Simulation summary

orthorhombic TiAu5 in Cmmm | HSEsol | cell volume V (Z = 2): 201.8 Å³
tetragonal PaRu2Au in P4/mmm | r²SCAN | unit cell volume: 68.52 Å³ | number of formula units Z: 1